r2SCAN meta-GGA predicts that Ge2NiSn3Y3 [P-62m, #189] has a plasma frequency of 3.67 eV, a Fermi-surface rms average of vF of 4.45 ×10⁵ m/s, a product of electrical resistivity ρ and carrier mean free path λ of 17.8 ×10⁻¹⁶ Ω m², a plasma frequency along the direction where it is lowest of 2.68 eV, a Drude plasma energy (maximum over directions) of 4.08 eV and a best-axis ρλ of 14.8 ×10⁻¹⁶ Ω m².
r2SCAN meta-GGA predicts that Pd2Pt7Sr3 [R-3m, #166] has a plasma frequency of 3.40 eV, a Fermi-surface rms average of vF of 4.09 ×10⁵ m/s, a product of electrical resistivity ρ and carrier mean free path λ of 19.2 ×10⁻¹⁶ Ω m², a plasma frequency along the direction where it is lowest of 1.72 eV, a Drude plasma energy (maximum over directions) of 3.99 eV and a best-axis ρλ of 14.3 ×10⁻¹⁶ Ω m².
r2SCAN+rVV10 predicts that Ba6NSSn2 [Fm-3m, #225] has a plasma frequency of 1.83 eV, a Fermi-surface rms average of vF of 2.38 ×10⁵ m/s, a product of electrical resistivity ρ and carrier mean free path λ of 40.6 ×10⁻¹⁶ Ω m² and a spin polarization of the current of -8 %.
r2SCAN meta-GGA gives Nb2Mn21B6 [Fm-3m] a plasma frequency of 1.15 eV, a Fermi-surface rms average of vF of 0.95 ×10⁵ m/s, a product of electrical resistivity ρ and carrier mean free path λ of 39.4 ×10⁻¹⁶ Ω m² and a spin polarization of the current of -12 %.
r2SCAN meta-GGA gives Hf3MnCo2 [P4/mmm] a plasma frequency of 3.98 eV, a Fermi-surface rms average of vF of 4.33 ×10⁵ m/s, a product of electrical resistivity ρ and carrier mean free path λ of 14.8 ×10⁻¹⁶ Ω m², a plasma frequency along the direction where it is lowest of 3.86 eV, a Drude plasma energy (maximum over directions) of 4.03 eV and a best-axis ρλ of 14.7 ×10⁻¹⁶ Ω m².
r2SCAN meta-GGA gives Rh6IrAl [P4/mmm] a plasma frequency of 5.10 eV, a Fermi-surface rms average of vF of 4.21 ×10⁵ m/s, a product of electrical resistivity ρ and carrier mean free path λ of 8.88 ×10⁻¹⁶ Ω m², a plasma frequency along the direction where it is lowest of 3.66 eV, a Drude plasma energy (maximum over directions) of 5.69 eV and a best-axis ρλ of 7.47 ×10⁻¹⁶ Ω m².
r2SCAN meta-GGA gives AgPdY [Cmcm, #63] a plasma frequency of 4.23 eV, a Fermi-surface rms average of vF of 5.44 ×10⁵ m/s, a product of electrical resistivity ρ and carrier mean free path λ of 16.9 ×10⁻¹⁶ Ω m², a plasma frequency along the direction where it is lowest of 3.50 eV, a Drude plasma energy (maximum over directions) of 4.75 eV and a best-axis ρλ of 15.1 ×10⁻¹⁶ Ω m².
r2SCAN meta-GGA predicts that HfN6Zr4 [Cmcm, #63] has a plasma frequency of 3.38 eV, a Fermi-surface rms average of vF of 4.70 ×10⁵ m/s, a product of electrical resistivity ρ and carrier mean free path λ of 22.2 ×10⁻¹⁶ Ω m², a plasma frequency along the direction where it is lowest of 2.18 eV, a Drude plasma energy (maximum over directions) of 4.63 eV and a best-axis ρλ of 12.9 ×10⁻¹⁶ Ω m².
r2SCAN meta-GGA predicts that Al3PdPt4Y2 [P-4m2, #115] has a plasma frequency of 4.09 eV, a Fermi-surface rms average of vF of 5.78 ×10⁵ m/s, a product of electrical resistivity ρ and carrier mean free path λ of 17.5 ×10⁻¹⁶ Ω m², a plasma frequency along the direction where it is lowest of 3.08 eV, a Drude plasma energy (maximum over directions) of 4.51 eV and a best-axis ρλ of 14.2 ×10⁻¹⁶ Ω m².
r2SCAN meta-GGA predicts that SbTa3 [P4/mmm, #123] has a plasma frequency of 4.26 eV, a Fermi-surface rms average of vF of 5.03 ×10⁵ m/s, a product of electrical resistivity ρ and carrier mean free path λ of 15.0 ×10⁻¹⁶ Ω m², a plasma frequency along the direction where it is lowest of 4.19 eV, a Drude plasma energy (maximum over directions) of 4.38 eV and a best-axis ρλ of 14.0 ×10⁻¹⁶ Ω m².
r2SCAN meta-GGA predicts that Mo3Nb3SiSn [R3, #146] has a plasma frequency of 2.93 eV, a Fermi-surface rms average of vF of 3.77 ×10⁵ m/s, a product of electrical resistivity ρ and carrier mean free path λ of 22.3 ×10⁻¹⁶ Ω m², a plasma frequency along the direction where it is lowest of 2.92 eV, a Drude plasma energy (maximum over directions) of 2.95 eV and a best-axis ρλ of 21.6 ×10⁻¹⁶ Ω m².
r2SCAN meta-GGA gives CuMn2Pt5 [I4/mmm, #139] a plasma frequency of 5.26 eV, a Fermi-surface rms average of vF of 5.82 ×10⁵ m/s, a product of electrical resistivity ρ and carrier mean free path λ of 11.1 ×10⁻¹⁶ Ω m², a plasma frequency along the direction where it is lowest of 4.68 eV, a Drude plasma energy (maximum over directions) of 5.53 eV and a best-axis ρλ of 9.99 ×10⁻¹⁶ Ω m².